{"formula": "cubic perovskite lead metastannate", "xc": "DFT (PBEsol)", "unit cell volume [Å³]": 67.69, "number of formula units Z": 1, "volume per atom [Å³]": 13.54}
{"formula": "Fe2CuMn3Ge6", "sg": "C2/m, #12", "xc": "DFT (r2SCAN)", "cell volume V (Z = 2) [Å³]": 361.1, "volume per atom [Å³]": 15.05}
{"formula": "Fe2SbSe", "sg": "P-6m2, #187", "xc": "MACE-MPA-0 (machine-learned potential)", "cell volume V [Å³]": 65.71, "number of formula units Z": 1}
{"formula": "TcPt14LiO16", "sg": "P-1, #2", "xc": "DFT (r2SCAN)", "unit cell volume (32 atoms) [Å³]": 408.0, "volume per atom [Å³]": 12.75}
{"formula": "In3Co", "sg": "P4_2/mnm, #136", "xc": "SevenNet-0 (machine-learned potential)", "volume of the conventional unit cell [Å³]": 341.9, "number of formula units Z": 4}
{"formula": "Cu2TiZr", "sg": "Fm-3m, #225", "xc": "DFT (r2SCAN)", "conventional cell volume [Å³]": 255.4, "number of atoms in the cell": 16}
{"formula": "GeSi7", "sg": "R3, #146", "xc": "DFT (PBEsol)", "unit-cell volume (hexagonal axes) [Å³]": 438.9, "number of formula units Z": 3, "volume per atom [Å³]": 18.29}
{"formula": "NbTi2C3", "sg": "P-3m1, #164", "xc": "DFT (r2SCAN)", "volume of the conventional unit cell [Å³]": 63.12, "number of formula units Z": 1}
{"formula": "SrFe2(P2O7)2", "sg": "P-1", "xc": "r2SCAN+U", "unit cell volume (Z = 1) [Å³]": 257.9}
{"formula": "In3SeCl7", "sg": "P3m1, #156", "xc": "r2SCAN+rVV10", "cell volume V (Z = 1) [Å³]": 290.7}
{"formula": "Pb2Si", "sg": "P3m1, #156", "xc": "DFT (PBEsol)", "conventional cell volume [Å³]": 198.9, "number of atoms in the cell": 6}
{"formula": "PbZrO3 (lead(II) zirconate)", "sg": "R-3, #148", "xc": "SevenNet-0 (machine-learned potential)", "cell volume V (hexagonal axes) [Å³]": 545.5, "number of atoms in the cell": 30}
{"formula": "TaSe2H", "sg": "R3m, #160", "xc": "DFT (LDA)", "unit cell volume (hexagonal axes) [Å³]": 190.9, "number of atoms in the cell": 12}
{"formula": "V2Cu3Sb4", "sg": "P6_3/mmc, #194", "xc": "SevenNet-0 (machine-learned potential)", "unit cell volume (Z = 2) [Å³]": 339.3}
{"formula": "In2ZnCo", "sg": "P4_2/mnm, #136", "xc": "DFT (r2SCAN)", "unit cell volume (Z = 4) [Å³]": 297.9, "volume per atom [Å³]": 18.62}
{"formula": "zircon (ZrSiO4)", "xc": "r2SCAN0", "unit cell volume [Å³]": 258.2, "number of formula units Z": 4, "volume per atom [Å³]": 10.76}